Calculations on the Nb-W-Al compound Nb6W5Al in Immm, orthorhombic with r²SCAN yield an average Bader volume per Nb atom of 14.8 Å^3, an average Bader volume per W atom of 19.9 Å^3 and an average Bader volume per Al atom of 13.7 Å^3.